* NiAl (nickel monoaluminide) [R-3m]: PBEsol conventional cell volume (hexagonal axes) 73.16 Å³, number of atoms in the cell 6
* CuAl [Pm-3m]: PET-OMat-S (machine-learned potential) cell volume V (2 atoms) 26.36 Å³, volume per atom 13.18 Å³
* ZrSnPtSeS5 [Cm]: r²SCAN+rVV10 volume of the conventional unit cell 398.5 Å³, number of formula units Z 2
* CdHg6SeS6 [Imm2]: PBEsol volume of the conventional unit cell (28 atoms) 720.4 Å³
* BaSrZr2O6 [I-42m]: SevenNet-0 (machine-learned potential) volume of the conventional unit cell 297.6 Å³, number of formula units Z 2, volume per atom 14.88 Å³
* GaPSiS [P3m1]: rev-vdW-DF2 unit cell volume (4 atoms) 84.81 Å³
* K2Ag4Cr3O12 [P1]: r2SCAN unit cell volume (21 atoms) 331.6 Å³
* Ti4O2N3F3 [P1]: r²SCAN+D4 volume of the unit cell 120.0 Å³, number of atoms in the cell 12
* CaMnPb2 [I-4m2]: SevenNet-l3i5 (machine-learned potential) unit cell volume (16 atoms) 428.2 Å³
* RhO(OH) (rhodium oxyhydroxide) [P212121]: r²SCAN+D4 cell volume (Z = 4) 130.1 Å³
* La2Ga3Ge [Pmm2]: AM05 cell volume (6 atoms) 136.2 Å³
* Sn2GeSi [C2]: HSE06 cell volume V 441.4 Å³, number of formula units Z 4
* NaAu3Te2 [R-3m]: r2SCAN unit cell volume (hexagonal axes) 579.4 Å³, number of formula units Z 3
* CuGa2AsS2 [I-4m2]: HSE06 unit-cell volume 243.2 Å³, number of formula units Z 2, volume per atom 20.27 Å³
* GdAl3 [Pm-3m]: r2SCAN unit cell volume 77.24 Å³, number of atoms in the cell 4
* Ag2GaAlSe4 [I-42m]: r2SCAN unit cell volume (16 atoms) 395.3 Å³